Simulation summary

Within r2SCAN+rVV10, GeSiH2Cl6 (space group Cm) is found to have a total spin moment of 0.00 μB per formula unit.
Within v2-sregTM, GaFe (space group Pm-3m) is found to have a magnetic moment per formula unit of 0.67 μB.
Within r2SCAN+rVV10, BSeBr (space group Pnma) is found to have a magnetic moment of 0.00 μB per formula unit.
Within DFT-r2SCAN, YPd2Pt (space group P42/mmc) is found to have a magnetic moment of 0.00 μB/formula unit.
Within r2SCAN+rVV10, MgRuO3 (space group R-3) (remark: another spin order may be lower) is found to have a net moment of 2.0 μB/formula unit.
CaFe2O4-type La2BaO4 was studied in DFT-r2SCAN, where its net moment equals 0.00 μB per formula unit.
Within DFT-r2SCAN, WLi4O5 (space group I4) is found to have a total spin moment of 0.00 μB/formula unit.
BaEuSnS4 (space group P21/c) was studied in PBE+U (remark: another spin order may be lower), where its net magnetic moment equals 7.0 μB/formula unit.
VEuLiF6 (space group C2/c) was studied in r2SCAN+U, where its total spin moment equals 9.0 μB per formula unit.
Within SOGGA, FeMnCsCl6 (space group P-31c) (remark: not the ground state; doubtful: the smearing may have much effect on the result) is found to have a magnetic moment of 9.64 μB/formula unit.
Within DFT-r2SCAN, FeSr4Se5 (space group P4/nmm) is found to have a net magnetic moment of 0.00 μB per formula unit.
MnIr5Hf2 (space group Amm2) was studied in DFT-PBEsol (remark: another spin order may be lower), where its total spin moment equals 3.11 μB per formula unit.
SnRuBa2O6 (space group P4/mmm) was studied in DFT-HSE06 (remark: another spin order may be lower), where its net magnetic moment equals 2.0 μB/formula unit.
Ba4Si2Te5Se3 (space group P1) was studied in r2SCAN+rVV10, where its net moment equals 0.00 μB/formula unit.
Within DFT-r2SCAN, Ir2Ba (space group Fd-3m) is found to have a total magnetic moment per formula unit of 0.53 μB.
MnCoCa3O6 (space group R-3c) was studied in PBEsol+U (remark: other calculations of this phase find no net moment), where its total spin moment equals 6.00 μB per formula unit.